At the r²SCAN+U level, CsMnPuCl6 (P312) shows an absolute value of eQV_zz/h at the manganese nucleus of 2.43 MHz, a highest zero-field quadrupole resonance frequency of the Mn nuclei of 0.672 MHz, an electric field gradient (EFG) Vzz at chlorine nuclei of -4.83 ×10²¹ V/m², an EFG asymmetry parameter η at the Cl site of 0.55, an absolute value of eQV_zz/h at the chlorine nucleus of 9.53 MHz and a highest zero-field quadrupole resonance frequency of the Cl nuclei of 5.00 MHz. According to r²SCAN+rVV10, tetragonal Cs5S2I (I4/mcm) has an absolute value of eQV_zz/h at the iodine nucleus of 75.7 MHz and a highest zero-field quadrupole resonance frequency of the I nuclei of 22.7 MHz. According to r²SCAN+rVV10, rhombohedral ordered Hf0.75Zr0.25Se2 (R-3m) has an absolute value of eQV_zz/h at the zirconium nucleus of 8.17 MHz and a highest zero-field quadrupole resonance frequency of the Zr nuclei of 2.45 MHz. According to r2SCAN meta-GGA, tetragonal Zr2TiGa (P4/mmm) has an absolute value of eQV_zz/h at the titanium nucleus of 0.290 MHz, a highest zero-field quadrupole resonance frequency of the Ti nuclei of 0.062 MHz, an electric field gradient (EFG) Vzz at gallium nuclei of -1.17 ×10²¹ V/m², an EFG asymmetry parameter η at the Ga site of 0.00, an absolute value of eQV_zz/h at the gallium nucleus of 4.82 MHz and a highest zero-field quadrupole resonance frequency of the Ga nuclei of 2.41 MHz.